DFT results

Calculations on Co2ZrSi in Cmcm with r2SCAN yield a maximum integrated spin magnetization within an atomic sphere of 1.32 μ_B and an energy of the lowest competing magnetic order relative to the lowest altermagnetic order of -53 meV per magnetic atom.
Calculations on SrY2O4 in Fd-3m with r2SCAN yield an energy above the convex hull of 26 meV per atom, a cohesive energy Ec of 6.66 eV/atom and a mass per unit volume of 4.68 g/cc. In the lab, SrY2O4 (Pnma) shows a density of 5.28 g/cm³ (polycrystal, 298 K, 98.8% dense, geometric measurement).
Calculations on 4H-SiC in P63mc (-0.5% biaxial strain in the (10-10) plane) with r2SCAN yield a wavenumber of the lowest-lying optical phonon at the Brillouin zone centre (negative if imaginary) of 199.9 cm-1, a lattice thermal conductivity at room temperature, averaged over x, y and z of 424.9 W/mK, a lattice thermal conductivity κ⊥ (normal to c) at room temperature of 453.7 W/mK, a κL along the c axis at room temperature of 367.3 W/mK and an average lattice thermal conductivity of the isotopically pure crystal at room temperature of 480.9 W/mK. In experiments on SiC (4H, P63mc), the thermal conductivity is 4.9 W/(cm K) (very high purity, lightly n-type). In experiments on unstrained SiC (4H, P63mc), the thermal conductivity is 471 W/(m K) (single crystal, in the basal plane, 300 K, semi-insulating) and the thermal conductivity is 324 W/(m K) (single crystal, along c, 300 K, semi-insulating).
Calculations on cesium actinium bismuth oxide (Cs3AcBi2O6) in P-3m1, #164 with r2SCAN+rVV10 yield a first-neighbor distance r(Bi–O) of 2.05 Å, a first-neighbor distance r(Ac–O) of 2.48 Å and a first-neighbor distance r(Cs–O) of 3.15 Å.
With r2SCAN, we obtain for the Ba-Cu-Zn compound Ba3Cu4Zn2 in C2/m, #12 a Ba 5p orbital occupancy per atom of 6.0, a normalized first moment of the occupied Ba 5p projected density of states about EF of -14.18 eV, a Cu 3d orbital occupancy per atom of 9.8, a normalized first moment of the occupied Cu 3d projected density of states about EF of -2.97 eV, a Zn 3d orbital occupancy per atom of 10 and a normalized first moment of the occupied Zn 3d projected density of states about EF of -7.31 eV.
With HSE06, we obtain for zirconium tungsten oxide (ZrW2O8) in P-3m1, #164 an ε_inf of 3.53, a refraction index of 1.88, a Δn of 0.115, a R (below Eg) of 0.093 and an electronic polarisability of 18.2 Å³ per formula unit.
Calculations on the (0001) surface of nickel indium antimonide (Ni3In2Sb) in P3m1, #156 with r2SCAN (remark: on the first side of (0001), next to Ni) yield a kinetic barrier to dissociative adsorption of H2 gas with the r2SCAN meta-GGA of 0.32 eV, a r2SCAN TS energy for H2 dissociation relative to the gas-phase molecule and clean surface of 0.32 eV and a r2SCAN dissociative adsorption energy of H2 (adjacent fragments) of -0.61 eV.
With r2SCAN, we obtain for the Ba-Ag-Zn compound Ba3Ag4Zn2 in C2/m, #12 a first-neighbor distance r(Ag–Zn) of 2.67 Å and a first-neighbor distance r(Ba–Ag) of 3.50 Å.